DFT results

| formula | space group | theory | remark | result |
|---|---|---|---|---|
| CsCl-type iron monoaluminide | - | rSCAN | - | unit-cell volume (2 atoms) 23.30 Å³ |
| Ga2PAs | Pmn2_1 | r2SCAN+D3(BJ)-ATM | - | unit-cell volume 169.7 Å³; number of formula units Z 2 |
| CuAgCdSiSe2Te2 | Ama2 | DFT-r2SCAN | - | unit-cell volume 855.7 Å³; number of atoms in the cell 32 |
| Zn5S2Se2Te | I-4m2 | Stillinger-Weber (force field) | - | unit-cell volume 457.3 Å³; number of formula units Z 2; volume per atom 22.86 Å³ |
| Hg4Zn3Se2Te5 | R3m | DFT-HSE06 | - | unit-cell volume (hexagonal axes, Z = 3) 1297 Å³ |
| Cs2Na3AgF6 | C2 | SevenNet-l3i5 (machine-learned potential) | - | unit-cell volume 451.7 Å³; number of formula units Z 2; volume per atom 18.82 Å³ |
| CaZrP2O8 | C2/m | DFT-PBEsol | - | unit-cell volume 315.9 Å³; number of atoms in the cell 24 |
| Cs3Ge2Br9 | P3m1 | r2SCAN+rVV10 | - | unit-cell volume (Z = 1) 467.7 Å³; volume per atom 33.41 Å³ |
| CeSnO4 | P4/mmm | DFT-r2SCAN | - | unit-cell volume 73.42 Å³; number of atoms in the cell 6 |
| MgZn3W4O16 | C2 | PET-OMAD-S (machine-learned potential) | - | unit-cell volume 525.5 Å³; number of atoms in the cell 48; volume per atom 10.95 Å³ |
| Ga3AlP3Sb | Cm | SCAN | - | unit-cell volume 355.5 Å³; number of atoms in the cell 16 |
| bcc antimony | - | PBEsol+SOC | - | unit-cell volume 51.94 Å³; number of atoms in the cell 2; volume per atom 25.97 Å³ |
| Ra2BaWO6 | R-3 | DFT-r2SCAN | - | unit-cell volume (hexagonal axes) 526.2 Å³; number of formula units Z 3 |
| UIn3 | Pm-3m | DFT-PBEsol | - | unit-cell volume 94.68 Å³; number of formula units Z 1; volume per atom 23.67 Å³ |
| HfPdSb | P-62m | rMS-RPBEl | - | unit-cell volume 173.5 Å³; number of atoms in the cell 9 |
| Ca2IrAu | P4/mmm | DFT-r2SCAN | - | unit-cell volume (Z = 1) 85.60 Å³ |
| LiAgAl2Se4 | I-4 | HISS | - | unit-cell volume (16 atoms) 380.0 Å³ |
| W4Cr9 | R-3m | DFT-r2SCAN | - | unit-cell volume (hexagonal axes) 507.8 Å³; number of atoms in the cell 39; volume per atom 13.02 Å³ |
| RbEuMnO3 | Cmcm | r2SCAN+U | - | unit-cell volume 444.0 Å³; number of formula units Z 4 |
| Pd4Au | C2/m | EAM (force field) | - | unit-cell volume (Z = 2) 151.8 Å³; volume per atom 15.18 Å³ |
| HfTi3O5 | C2/m | r2SCAN+U | - | unit-cell volume 630.7 Å³; number of formula units Z 6 |
| Mg2Ga | P-62c | DFT-PBE | - | unit-cell volume (Z = 6) 365.0 Å³ |
| WV3C2N2 | P-6m2 | DFT-r2SCAN | doubtful | unit-cell volume (Z = 1) 75.72 Å³ |
| InGaPAs | R3m | MACE-MPA-0 (machine-learned potential) | - | unit-cell volume (hexagonal axes, 24 atoms) 605.7 Å³ |